Crystal  Symmetry  Case  Method  Remark  Result
WMoSeS₃  No. 187  -  r2SCAN+rVV10 and r2SCAN  -  hole polaron coupling constant (Froehlich alpha) 0.014; h⁺ polaron binding energy 0.55 meV; polaron effective mass mp* (holes) 0.74 m_e
PtPd₂Ga  No. 123  -  r2SCAN meta-GGA  -  heat of formation -0.46 eV/atom
Cd₃Hg₂ZnSe₆  No. 156  -  TASK  -  electron band mass 0.11 m_e
Rb₄CdP₂  No. 166  K incorporated on the Rb sublattice (9-fold site), 1 in 16  r2SCAN meta-GGA  -  computed largest eigenvalue gap in the neighborhood of the Fermi level 0.956 eV; computed energy of the lowest unoccupied state relative to the highest occupied state 0.956 eV
Au₂SnS₃  No. 36  -  r2SCAN+rVV10  -  volume 24.9 Å^3/atom
SrAgP  No. 194  at 300 K  r2SCAN meta-GGA  -  lattice thermal conductivity κL of an individual 100 nm crystallite along the a axis 3.2 W m⁻¹ K⁻¹; intragrain lattice thermal conductivity along b for a grain size of 100 nm 3.2 W m⁻¹ K⁻¹; intragrain lattice thermal conductivity along c for a grain size of 100 nm 2.5 W m⁻¹ K⁻¹
Sb(N₃)₃  No. 2  Mössbauer signal from 121Sb nuclei  r2SCAN+rVV10  -  δIS (Sb, rel. to InSb) -6.82 mm/s; Sb quadrupole interaction eQV_zz 12.99 mm/s; electric field gradient Vzz at Sb -29.6 ×10²¹ V/m²; EFG asymmetry parameter η at the Sb site 0.13
GeTiTe3  R-3  -  MS-PBEl  doubtful  spin polarization around the Fermi energy 66.56 %
Cu₃GaSe₄  No. 121  -  r2SCAN meta-GGA  -  Cu 3d electron count per atom (filled states) 9.6; occupied Cu 3d band centre relative to EF -2.34 eV; Ga 4s electron count per atom (filled states) 1.1; occupied Ga 4s band centre relative to EF -7.49 eV; Ga 4p electron count per atom (filled states) 1.7; Se 4p electron count per atom (filled states) 4.7
La₃Fe  No. 2  -  r2SCAN meta-GGA  -  plasma energy ħω_p 2.16 eV; √⟨v_F²⟩ 2.66 ×10⁵ m/s; ρ0λ product 30.2 ×10⁻¹⁶ Ω m²; lowest free-carrier plasma energy 1.81 eV; maximum plasma energy ħω_p 2.64 eV; product of bulk resistivity and mean free path (ρ0λ) along the optimal axis 21.8 ×10⁻¹⁶ Ω m²
Ba₂LaInSe₅  No. 36  -  r2SCAN+rVV10  -  mean Ba Bader volume 27.3 Å^3; mean La Bader volume 22.0 Å^3; mean In Bader volume 20.2 Å^3; mean Se Bader volume 36.2 Å^3
InGaS2Se  Cmc21  -  HSE06+D3  -  computed lowest direct bandgap 2.675 eV
BaAu₃Ge  No. 129  (001) facet, terminated by a half-occupied layer of Ba, with Au beneath  r2SCAN meta-GGA  -  surface energy γ 0.79 J/m²
Pd₃Pt₃Sn₂  No. 47  -  r2SCAN meta-GGA  -  plasma energy ħω_p 2.10 eV; √⟨v_F²⟩ 3.45 ×10⁵ m/s; ρ0λ product 42.0 ×10⁻¹⁶ Ω m²; lowest free-carrier plasma energy 1.86 eV; maximum plasma energy ħω_p 2.29 eV; product of bulk resistivity and mean free path (ρ0λ) along the optimal axis 33.2 ×10⁻¹⁶ Ω m²
SrPtGa₂  No. 63  -  r2SCAN meta-GGA  -  ρλ along the worst axis 21.7 ×10⁻¹⁶ Ω m²
K₃OsH₇  No. 42  -  r2SCAN shifted to the HSE06 gap  -  refractive index in the long-wavelength limit 1.79; electronic part of the relative permittivity (εel) 3.19; refractive index at a wavelength of 589 nm 1.82; Δn (long-wavelength limit) 0.025; optical birefringence at 589 nm 0.034; Abbe number Vd 30